Computed values

[r2SCAN meta-GGA] (001) monoclinic Ni₃Fe surface (C2/m), Ni termination above Fe: work function = 4.6 eV
[HSE06 hybrid DFT] cubic Sc₃YO₆ (Ia-3): calculated least direct gap = 5.48 eV, calculated band gap with spin-orbit coupling = 5.42 eV
[r²SCAN+rVV10] melt-quenched amorphous Ag–Se (19 at.% Ag and 81 at.% Se) (remark: a learned potential made the glass): density = 5.335 g/cm³, Young's modulus = 22.309 GPa, mean coordination = 3.058, mean bond length = 2.553 Å, formation energy = 0.068 eV/atom
[r²SCAN shifted to the HSE06 gap] monoclinic Tc₆Rb₄S₁₃ (C2/c): refractive index at long wavelengths = 2.79, electronic permittivity = 7.76, refractive index at 589 nm = 3.52, birefringence at long wavelengths = 0.143, birefringence at 589 nm = 0.379, onset of direct absorption at 1 per μm = 1.89 eV